Calculated properties

| compound | symmetry | method | unit cell volume (1 atom) [Å³] | volume per atom [Å³] |
|---|---|---|---|---|
| Se (elemental selenium) | Pm3̄m | r2SCAN+rVV10 | 22.00 | 22.00 |